Computed values

| Formula | Space group | Functional | Remark | Net magnetic moment [μB per formula unit] |
|---|---|---|---|---|
| rhombohedral Np$_{3}$Li$_{2}$KS$_{8}$ | R3m, no. 160 | r2SCAN+rVV10 | - | 8.00 |
| tetragonal Zn$_{4}$KP$_{3}$ | P4/mmm, no. 123 | DFT (r2SCAN) | - | 0.00 |
| orthorhombic CdNiO$_{4}$ | Amm2, no. 38 | rev-vdW-DF2 | - | 0.26 |
| triclinic GeCr$_{2}$VSeS$_{5}$ | P1, no. 1 | hybrid DFT (HSE06) | another spin order may be lower | 7.08 |
| tetragonal Al$_{4}$Ga$_{2}$Pt$_{3}$ | P4/mbm, no. 127 | DFT (r2SCAN) | - | 0.00 |
| monoclinic zinc hexathiohypodiphosphate | C2/m, no. 12 | HSEsol | - | 0.00 |
| rhombohedral Cr$_{3}$GaTe$_{8}$ | R$\bar{3}$m, no. 166 | r2SCAN+rVV10 | - | 0.00 |
| monoclinic HgMg$_{2}$Bi$_{2}$SrNa$_{6}$O$_{12}$ | P2, no. 3 | DFT (r2SCAN) | - | 0.00 |
| rhombohedral sodium niobium oxide | R3m, no. 160 | DFT (r2SCAN) | - | 0.00 |
| cubic tripotassium hexafluoroaluminate | Fm$\bar{3}$m, no. 225 | hybrid DFT (HSE06) | - | 0.00 |
| trigonal PtVS$_{2}$Se$_{2}$ | P$\bar{3}$m1, no. 164 | vdW-DF-cx | another spin order may be lower | 1.16 |
| K2NiF4-type RuBa$_{2}$O$_{4}$ | - | DFT (r2SCAN) | the magnetic order is undecided | 2.04 |
| hexagonal NiGd$_{2}$SiI | P6$_{3}$mc, no. 186 | r2SCAN+rVV10 | the magnetic order is undecided | 15.0 |
| cubic RhEuRa$_{2}$O$_{6}$ | Fm$\bar{3}$m, no. 225 | DFT (r2SCAN) | - | 4.0 |
| CoSbTe | P21/c | DFT (r2SCAN) | - | 0.00 |
| triclinic SnCuF$_{6}$ | P$\bar{1}$, no. 2 | r2SCAN+rVV10 | other calculations of this phase find no net moment | 1.00 |
| rhombohedral Be$_{7}$HgTe$_{8}$ | R3m, no. 160 | r2SCAN+rVV10 | - | 0.00 |
| monoclinic RuMnP$_{4}$ | P2/m, no. 10 | PBEsol+SOC | another spin order may be lower | 1.00 |
| orthorhombic calcium hafnium oxide | Pnma, no. 62 | r2SCAN+rVV10 | - | 0.00 |
| rhombohedral Ni$_{14}$Y$_{3}$La | R3m, no. 160 | DFT-PBEsol | another spin order may be lower | 2.20 |
| orthorhombic In$_{6}$B | Imm2, no. 44 | DFT (r2SCAN) | - | 0.00 |
| triclinic InMnAgTe$_{3}$ | P1, no. 1 | WC | - | 0.00 |
| orthorhombic Mn$_{3}$V$_{2}$Ti$_{3}$ | Immm, no. 71 | DFT (r2SCAN) | - | 0.00 |
| CoAgCu2 | Pmm2 | DFT (r2SCAN) | another spin order may be lower | 1.90 |
| cubic ZnBa$_{2}$TeO$_{6}$ | Fm$\bar{3}$m, no. 225 | DFT (r2SCAN) | - | 0.00 |
| orthorhombic CrVSr$_{2}$O$_{5}$ | Ima2, no. 46 | DFT (r2SCAN) | another spin order may be lower | 5.00 |
| CsLiCoF4 | P4/mmm | DFT (r2SCAN) | not the ground state | 3.00 |
| cubic silver metaantimonate | Pn$\bar{3}$, no. 201 | DFT (r2SCAN) | - | 0.00 |
| monoclinic SnTi$_{2}$O$_{6}$ | C2/m, no. 12 | r2SCAN+U | - | 0.00 |
| Ti2Ga | P63/mmc | r2SCAN+D4 | - | 0.74 |
| monoclinic CuLi$_{2}$F$_{4}$ | P2$_{1}$/c, no. 14 | r2SCAN+D3(BJ) | other calculations of this phase find no net moment | 1.00 |
| V4Pd5Cu | P4/m | DFT-PBEsol | - | 0.00 |